DFT results

formula  space group  case  method  superconducting Tc at 0.1 holes/atom (r2SCAN) [K]  anisotropic Tc at a doping of 0.1 holes per atom (r2SCAN) [K]  e-ph coupling parameter for 0.1 doped holes per atom using the r²SCAN functional  Allen–Dynes log-average phonon frequency (0.1 holes/atom, r2SCAN) [meV]
Be2GeSiN4  I-4, tetragonal  carriers: holes, per-atom: 0.1  r2SCAN  12.8  13.7  0.59  53.8